B-Ta2O5, Cl in an interstitial position (Cl_i), at the chemical potential limit most favorable to the defect
functional: r2SCAN with HSE06 band edges
remark: further charges may be stable
defect formation enthalpy with the Fermi energy at midgap: 4.51 eV

TiSi(210) [Pnma]/Ca2ZnN2(001) [I4/mmm]
functional: r2SCAN+rVV10
shortest nearest-neighbor distance across the interface: 2.01 Å
interface dipole: 3.30 eV